Calculated properties

Within DFT (r2SCAN), rhombohedral Hf5Ga2C3 (No. 166) ((10-10)-plane biaxial strain: +0.8%) is found to have a strain perpendicular to the (10-10) plane of -0.363 %.